First-principles data

| crystal | space group | functional | remark | ω_max(Γ) [cm-1] |
|---|---|---|---|---|
| RuO4 | I-42m, No. 121 | HSE06+D3 | without LO-TO splitting | 1009 |